First-principles data

Formula  Symmetry  Method  Result
cubic BSb  -  r2SCAN+rVV10  conventional cell volume (8 atoms) 143.5 Å³
BiInS  C2/m  optB86b-vdW  conventional cell volume 352.7 Å³; number of atoms in the cell 12
Ni<sub>5</sub>Li  P4/mmm  DFT-r2SCAN  conventional cell volume 65.54 Å³; number of formula units Z 1
Co<sub>15</sub>Al<sub>13</sub>  R-3  DFT-r2SCAN  conventional cell volume (hexagonal axes) 954.2 Å³; number of atoms in the cell 84
CoPtNi<sub>2</sub>Si<sub>4</sub>  Pm  BLYP  conventional cell volume 110.0 Å³; number of atoms in the cell 8; volume per atom 13.75 Å³
Ni2Pd6Te  Immm  DFT-r2SCAN  conventional cell volume 268.4 Å³; number of formula units Z 2; volume per atom 14.91 Å³
SrPd3Cu2  P6/mmm  DFT-r2SCAN  conventional cell volume (6 atoms) 104.6 Å³; volume per atom 17.43 Å³
NiRhAl2  P4/mmm  PET-OMat-S (machine-learned potential)  conventional cell volume (Z = 1) 51.60 Å³
ZnSnBr4  P-421c  r2SCAN+rVV10  conventional cell volume 342.7 Å³; number of atoms in the cell 12
AuBe5-type ZrNi<sub>5</sub>  F-43m  DFT (LDA)  conventional cell volume 279.6 Å³; number of formula units Z 4
MgLa<sub>2</sub>HfO<sub>6</sub>  R-3  DFT-r2SCAN  conventional cell volume (hexagonal axes) 389.4 Å³; number of formula units Z 3
ScCuSTe  Pmm2  DFT-r2SCAN  conventional cell volume (Z = 1) 86.87 Å³
KLaSnF6  P3  DFT-PBEsol  conventional cell volume 138.8 Å³; number of formula units Z 1
YTiNbO<sub>6</sub>  P2<sub>1</sub>/c  DFT-HSE06  conventional cell volume (36 atoms) 419.8 Å³
RbMgBiBr6  P312  LAK  conventional cell volume 331.8 Å³; number of formula units Z 1; volume per atom 36.87 Å³
stannite Cu<sub>2</sub>CdGeSe<sub>4</sub>  -  DFT-HSE06  conventional cell volume (Z = 2) 374.6 Å³; volume per atom 23.41 Å³